{"compound": "MgBeSe2", "space_group": "Pna21", "method": "r2SCAN+rVV10", "net magnetic moment [μB per formula unit]": 0.00}
{"compound": "LaNb₃O₆", "space_group": "P-62m, no. 189", "method": "r2SCAN", "net magnetic moment [μB per formula unit]": 0.00}
{"compound": "alpha-Sr2VO4", "space_group": "I4/mmm", "method": "PBEsol", "remark": "other calculations of this phase find no net moment", "net magnetic moment [μB per formula unit]": 0.82}
{"compound": "BaFe2As2O8", "space_group": "R-3", "method": "r2SCAN", "remark": "another spin order may be lower", "net magnetic moment [μB per formula unit]": 8.00}
{"compound": "CdI2-type GeI₂", "space_group": "P-3m1, no. 164", "method": "r2SCAN+rVV10", "net magnetic moment [μB per formula unit]": 0.00}
{"compound": "FeV3Sb2(PO4)6", "space_group": "P1", "method": "r2SCAN+U", "net magnetic moment [μB per formula unit]": 3.00}
{"compound": "GdAuZn₂", "space_group": "Cmcm, no. 63", "method": "r2SCAN", "net magnetic moment [μB per formula unit]": 7.65}
{"compound": "OsSi2", "space_group": "Cmce", "method": "r2SCAN", "net magnetic moment [μB per formula unit]": 0.00}
{"compound": "HfZr2TiS8", "space_group": "Pmm2", "method": "SCAN", "net magnetic moment [μB per formula unit]": 0.15}
{"compound": "CsNdS₂", "space_group": "P6₃/mmc, no. 194", "method": "PBEsol", "remark": "other calculations of this phase find no net moment", "net magnetic moment [μB per formula unit]": 3.0}
{"compound": "gamma-Ag₂WO₄", "method": "r2SCAN+rVV10", "net magnetic moment [μB per formula unit]": 0.00}
{"compound": "Sc₁₂Co₆In", "space_group": "Im-3, no. 204", "method": "r2SCAN", "net magnetic moment [μB per formula unit]": 0.86}
{"compound": "BaLaMnO₄", "space_group": "I4mm, no. 107", "method": "MGGAC", "net magnetic moment [μB per formula unit]": 4.00}
{"compound": "RuCu₃Ni₅", "space_group": "Imm2, no. 44", "method": "HSE06", "remark": "doubtful: the cell isn't fully relaxed; another spin order may be lower", "net magnetic moment [μB per formula unit]": 6.36}
{"compound": "Hf2TiVO8", "space_group": "Cm", "method": "r2SCAN+rVV10", "remark": "another spin order may be lower", "net magnetic moment [μB per formula unit]": 1.00}
{"compound": "Mn₆FeCo₅", "space_group": "Immm, no. 71", "method": "r2SCAN", "net magnetic moment [μB per formula unit]": 23.07}
{"compound": "cubic EuTiO₃", "method": "PBE", "remark": "in its own antiferromagnetic order", "net magnetic moment [μB per formula unit]": 0.00}
{"compound": "Ni₂Ga₂O₅", "space_group": "Cmcm, no. 63", "method": "r2SCAN+U", "net magnetic moment [μB per formula unit]": 0.00}
{"compound": "Mo₂Co₃Ga", "space_group": "P6₃/mmc, no. 194", "method": "r2SCAN", "net magnetic moment [μB per formula unit]": 6.13}
{"compound": "Hf₂ZrMoSe₈", "space_group": "C2/m, no. 12", "method": "BEEF-vdW", "remark": "not the ground state", "net magnetic moment [μB per formula unit]": 0.00}
{"compound": "D022 VPt3", "space_group": "I4/mmm", "method": "PBEsol", "net magnetic moment [μB per formula unit]": 0.47}
{"compound": "MnZn₃", "space_group": "P-6m2, no. 187", "method": "PBE", "remark": "not the ground state", "net magnetic moment [μB per formula unit]": 2.35}
{"compound": "SrYScTe₄", "space_group": "Pnma, no. 62", "method": "r2SCAN", "net magnetic moment [μB per formula unit]": 0.00}
{"compound": "NiCrO₄", "space_group": "Cmcm, no. 63", "method": "r2SCAN", "net magnetic moment [μB per formula unit]": 0.00}